Calculated properties

DFT-r2SCAN run on K₂HfWO₆ (potassium hafnium tungsten oxide) (Fm3̄m, cubic) (remark: doubtful) finished: hole effective mass (harmonic mean over directions) = 1.535 m0
PBEsol+SOC run on Cs2AuH5 (I4mm) finished: hole effective mass (harmonic mean over directions) = 1.341 m0
DFT-PBEsol run on CsKGa₂S₄ (cesium potassium gallium sulfide) (I422, tetragonal) finished: hole effective mass (harmonic mean over directions) = 0.699 m0, G_VRH = 15.38 GPa, E_Hill = 39.07 GPa, highest Γ-point phonon frequency of the simulation cell = 369.2 cm-1, mixing energy relative to KGaS₂ and CsGaS₂ in the I4/mcm structure = 8.867 meV per atom, polycrystalline Poisson's ratio ν (Hill average) = 0.270
rVV10 run on C24H20Si (P-421c), -1% biaxial strain in the (110) plane finished: hole effective mass (harmonic mean over directions) = 2.599 m0, strain-induced change in total energy = 0.124 meV per atom, direction-averaged in-plane stress σip (positive for tension) = -0.201 GPa
HLE17 run on RbKMgSnTe₄ (I222, orthorhombic) finished: hole effective mass (harmonic mean over directions) = 0.884 m0
DFT-r2SCAN run on ScTaN₂O (Pmc2₁, orthorhombic) finished: hole effective mass (harmonic mean over directions) = 0.690 m0
DFT-PBEsol run on MgZn₅SSe₅ (Cm, monoclinic) finished: hole effective mass (harmonic mean over directions) = 0.414 m0
DFT-PBEsol run on LuBiO4 (P2/c) (remark: doubtful) finished: hole effective mass (harmonic mean over directions) = 1.087 m0
DFT-r2SCAN run on Al₂Ti₂O₇ (aluminum titanium oxide) (C2/c, monoclinic), pressure: 3 GPa (remark: doubtful) finished: hole effective mass (harmonic mean over directions) = 3.039 m0
DFT-r2SCAN run on CaPb₂F₆ (calcium lead fluoride) (Immm, orthorhombic) finished: hole effective mass (harmonic mean over directions) = 3.015 m0
PBEsol+D3 run on PN₂Br₅ (P1, triclinic) (remark: doubtful) finished: hole effective mass (harmonic mean over directions) = 1.758 m0
DFT-r2SCAN run on Cs₃La₃TeS₅ (Cm, monoclinic) (remark: doubtful) finished: hole effective mass (harmonic mean over directions) = 1.505 m0